First-principles data

Task: estimate the r2SCAN result for InKBr3 in R-3.
Answer: volume of the unit cell (hexagonal axes, 30 atoms) 1088 Å³

Task: estimate the r2SCAN result for Li4CaIn8 in I4/mmm.
Answer: volume of the unit cell (Z = 2) 575.1 Å³

Task: estimate the HSE12s+SOC result for Pb2LiRbS3 in Cm.
Answer: volume of the unit cell (14 atoms) 452.2 Å³ and volume per atom 32.30 Å³

Task: estimate the PBEsol result for α-cristobalite GeO2 in P41212.
Answer: volume of the unit cell 178.5 Å³ and number of atoms in the cell 12

Q: What does LDA give for AsI3 in R-3?
A: The volume of the unit cell (hexagonal axes, Z = 6) is 841.6 Å³.

Task: estimate the r2SCAN result for Sc3FeSn in Pm-3m.
Answer: volume of the unit cell 109.0 Å³, number of formula units Z 1 and volume per atom 21.80 Å³

Task: estimate the r2SCAN+rVV10 result for SnBr2 in C2/m.
Answer: volume of the unit cell 561.8 Å³ and number of formula units Z 6

Task: estimate the PET-MAD-S 1.6 (machine-learned potential) result for Ge3Sn in Fm-3m.
Answer: volume of the unit cell 331.3 Å³ and number of formula units Z 4

Q: What does r2SCAN+rVV10 give for Nb4C2PBr2 in R3m?
A: The volume of the unit cell (hexagonal axes) is 437.7 Å³ and the number of formula units Z is 3.

Task: estimate the r2SCAN result for SnBeLi2Se4 in I-4.
Answer: volume of the unit cell 368.6 Å³ and number of atoms in the cell 16

Task: estimate the MEAM (force field) result for Fe7Mn in Im-3m.
Answer: volume of the unit cell 188.8 Å³ and number of atoms in the cell 16

Task: estimate the r2SCAN result for VScAs2O8 in C2/m.
Answer: volume of the unit cell 292.3 Å³ and number of formula units Z 2

Q: What does EAM (force field) give for Cu4Co in P-1?
A: The volume of the unit cell is 58.44 Å³ and the number of atoms in the cell is 5.

Q: What does r2SCAN+U give for Ra3Fe2O8 in R-3m?
A: The volume of the unit cell (hexagonal axes, Z = 3) is 649.3 Å³.

Task: estimate the PBE result for MoSi2-type Hf2Cu in I4/mmm.
Answer: volume of the unit cell 111.9 Å³ and number of atoms in the cell 6

Q: What does r2SCAN give for double perovskite RuLa2LiO6?
A: The volume of the unit cell is 245.6 Å³ and the number of formula units Z is 2.